First-principles data

CuAuAgIn [P4₂/mmc]; r2SCAN; phonon-limited in-plane resistivity ρ_ab at 300 K: 7.465 micro-ohm cm; 300 K lattice-scattering resistivity along c: 10.76 micro-ohm cm; electron-phonon interaction constant lambda: 0.472; electronic mean free path at T = 300 K: 11.70 nm